DFT results

AgFeVF6 (P42nm); PBE+U; volume of the conventional unit cell 254.5 Å³; number of formula units Z 2; volume per atom 14.14 Å³
Hf2Zr4Pb2SnC4 (P-6m2); r2SCAN meta-GGA; volume of the unit cell 228.0 Å³; number of formula units Z 1
Li-Au compound Li3Au (Fm-3m); DFT-LDA; conventional cell volume (16 atoms) 224.5 Å³; volume per atom 14.03 Å³
barium tin titanium oxide BaSnTi2O6 (P4/mmm); DFT (PBEsol); cell volume (Z = 1) 122.7 Å³
MnSnO4 (I41md); r2SCAN meta-GGA; cell volume (Z = 4) 255.8 Å³
HfAu5Al4 (P4/mmm); r²SCAN+SOC; cell volume V (Z = 1) 165.8 Å³
calcium phosphide Ca2P (R-3m); r²SCAN+rVV10; volume of the conventional unit cell (hexagonal axes, Z = 3) 311.3 Å³
PtSSe (P3m1); DFT-LDA (remark: doubtful: it relaxed to a cell whose proportions differ from the given one's by over 8%); unit-cell volume 213.2 Å³; number of atoms in the cell 12
Ti-Ag compound Ti2Ag (I4/mmm); HSE06 hybrid DFT; unit cell volume 102.7 Å³; number of formula units Z 2
Pt-Be-Al compound PtBe4Al (F-43m); r2SCAN meta-GGA; unit cell volume (24 atoms) 236.6 Å³
SbNbN2Cl2 (R3m); PBE+D3(BJ); unit cell volume (hexagonal axes, 18 atoms) 312.6 Å³; volume per atom 17.37 Å³
gold(II) sulfate (I-4); MACE-MPA-0 (machine-learned potential); unit cell volume 177.4 Å³; number of formula units Z 2; volume per atom 14.78 Å³
strontium tantalum sulfide SrTa2S6 (C2/m); r²SCAN+rVV10; volume of the conventional unit cell (Z = 2) 455.0 Å³
SnS (Imm2); vdW-DF3-opt1; conventional cell volume 96.95 Å³; number of atoms in the cell 4
cadmium zinc arsenide CdZn5As4 (P-42m); DFT-LDA; cell volume V 203.5 Å³; number of formula units Z 1
otavite (cadmium(II) carbonate); r2SCAN meta-GGA; conventional cell volume (hexagonal axes) 347.5 Å³; number of formula units Z 6; volume per atom 11.58 Å³